Calculated properties

[r2SCAN+rVV10] C5H10N2O5 (C2/c): E above hull = 90 meV/atom, cohesive energy = 4.58 eV atom⁻¹, ρ = 1.60 g/cc
[r2SCAN+rVV10] TlPbBr2Cl (Cmcm): E above hull = 19 meV/atom, cohesive energy = 3.08 eV atom⁻¹, ρ = 6.18 g/cc, formation energy with SOC = -1.037 eV atom⁻¹
[r2SCAN] Ba2GeO4 (P21/m): E above hull = 72 meV/atom, cohesive energy = 5.41 eV atom⁻¹, ρ = 5.41 g/cc [expt.: Ba2GeO4 (orthorhombic, Pnma): density 5.71 g/cm³]
[r2SCAN+rVV10] Tl₂CaPbI₆ (R3, rhombohedral): E above hull = 54 meV/atom, cohesive energy = 2.89 eV atom⁻¹, ρ = 5.37 g/cc, formation energy with SOC = -0.949 eV atom⁻¹
[r2SCAN+rVV10] RbHgInBr₄ (C2/m, monoclinic): E above hull = 82 meV/atom, cohesive energy = 2.54 eV atom⁻¹, ρ = 4.58 g/cc, formation energy with SOC = -1.077 eV atom⁻¹
[r2SCAN+rVV10] K₂BeSe₂ (Ibam, orthorhombic): E above hull = 0.0 meV/atom, cohesive energy = 3.47 eV atom⁻¹, ρ = 3.11 g/cc
[r2SCAN+rVV10] KVBr₂F₄ (C2/m, monoclinic): E above hull = 100 meV/atom, cohesive energy = 3.95 eV atom⁻¹, ρ = 3.45 g/cc
[r2SCAN+rVV10] C₄H₄CdCl₂N₆ (C2/c, monoclinic): E above hull = 323 meV/atom, cohesive energy = 4.38 eV atom⁻¹, ρ = 2.41 g/cc